V4ZnAlC2 in P-6m2; CHGNet 0.3.0 (machine-learned potential); cell volume V: 96.62 Å³; number of atoms in the cell: 8
cubic LiIrIn$_{2}$ in Fm$\bar{3}$m, #225; LDA; conventional cell volume: 261.7 Å³; number of atoms in the cell: 16
tetragonal Co$_{2}$(AsO$_{4}$)Cl in P4/nmm, #129; r²SCAN; volume of the unit cell (Z = 2): 199.5 Å³
Mo2V2FeCoGa2 in P-4m2; PET-OMat-S (machine-learned potential); volume of the unit cell (8 atoms): 108.6 Å³